Simulation summary

With optB88-vdW, we obtain for a (100)-oriented surface of YAg₂GaAl [P4/nmm] (slab thickness = 8.3 Å) (remark: doubtful: it includes the strain energy of another functional's geometry) a surface energy of 1.32 J/m².
With r²SCAN+rVV10, we obtain for Tl6Se2IBr2 [C2/m] a volume of 33.5 Å³ per atom.
With r2SCAN, we obtain for Ba2InIrO6 [Fm-3m] a density of 8.09 g/cm³.
Calculations on ZrSnS2 [P63/mmc] with r2SCAN yield a field gradient Vzz (S) of 2.96 ×10²¹ V/m², a field gradient's asymmetry (S) of 0.00, a quadrupole coupling size (S) of 4.97 MHz and a highest NQR line (S) of 2.48 MHz.
With LDA, we obtain for Rh₂CoPtAl₄ [R3̄m] (under biaxial strain of +2% in the (0001) plane) a magnetic moment of 0.10 μB per atom.
Calculations on ordered Rb₀.₅Li₀.₅NpSe₂ [Cmcm] with r²SCAN+rVV10 yield a quadrupole coupling size (Li) of 0.056 MHz and a highest NQR line (Li) of 0.028 MHz.
Calculations on glassy Ta–Si–La–O (23.6 at.% Ta, 3.6 at.% Si, 2.7 at.% La and 70.1 at.% O) with r²SCAN with HSE06's shift (remark: a learned potential made the glass) yield a theoretical Tauc gap of 4.73 eV and a refractive index at 633 nm of 2.011.
Calculations on rock-salt TiN [Fm3̄m] ((001) in-plane biaxial strain of +1.5%, no out-of-plane cell relaxation) with MEAM (force field) yield an energy relative to the unstrained cell of 9.308 meV/atom and a mean in-plane stress, positive in tension of 10.04 GPa.
With r2SCAN, we obtain for TiPd₃In [C2/c] a bulk modulus of 163 GPa.
Calculations on Zn2(SeO3)F2 [Pnma] with r2SCAN yield a vibrational free energy (50 K) of 58 meV/atom, a vibrational free energy (100 K) of 56 meV/atom, a vibrational free energy (200 K) of 45 meV/atom, a vibrational free energy (298 K) of 26 meV/atom, a vibrational free energy (600 K) of -71 meV/atom and a vibrational free energy (1000 K) of -256 meV/atom.
Calculations on HfP₂S₇ [Fddd] with r²SCAN+rVV10 shifted to the HSE06 gap yield an onset of direct absorption at 1 per μm of 2.84 eV, a theoretical onset above band gap of 0.16 eV, an onset of direct absorption at 10 per μm of 3.74 eV, a direct absorption at 589 nm of 0.00 per μm and an efficiency of an ideal solar cell 0.5 μm thick by direct absorption of 6.4 %.
Calculations on vacancy-ordered double perovskite Cs2HfBr6 [Fm-3m] with r2SCAN yield a lowest optical phonon at the zone centre (negative if imaginary) of 31.48 cm⁻¹, a mean electronic relative permittivity of 3.139, a long-wavelength refractive index (mean over directions) of 1.772 and a birefringence (extraordinary less ordinary index) of 0.000.
With r2SCAN, we obtain for ZrW₂Mn₉ [R3̄m] a field gradient Vzz (Zr) of -3.28 ×10²¹ V/m², a field gradient's asymmetry (Zr) of 0.38, a quadrupole coupling size (Zr) of 13.9 MHz, a highest NQR line (Zr) of 4.07 MHz, a field gradient Vzz (W) of 2.78 ×10²¹ V/m² and a field gradient's asymmetry (W) of 0.20.
With r2SCAN, we obtain for Mn5Ga2Al [I4/mmm] a field gradient Vzz (Ga) of -2.94 ×10²¹ V/m², a field gradient's asymmetry (Ga) of 0.00, a quadrupole coupling size (Ga) of 12.1 MHz, a highest NQR line (Ga) of 6.07 MHz, a field gradient Vzz (Al) of -0.77 ×10²¹ V/m² and a field gradient's asymmetry (Al) of 0.00.
With r2SCAN, we obtain for a (100)-oriented surface of Co₂FeAl [Fm3̄m] (top layer 2 Co, then FeAl and, on the other side, top layer FeAl, then 2 Co) a mean surface energy of 2.78 J/m² and a mean tensile surface stress averaged over directions of 2.7 N/m.
Calculations on BaPb₃Te₄ [Cmmm] with r²SCAN+rVV10 yield an electron mass in the lightest direction of 0.13 mₑ, an electron mass in the heaviest direction of 0.57 mₑ, an electrons' distance to the next band at their edge of 0.14 eV, an electrons' least distance to the next band, among the states near their edge of 0.06 eV, a distance from the electrons' edge to the other spin's of 0.00 eV and a hole mass in the lightest direction of 0.45 mₑ.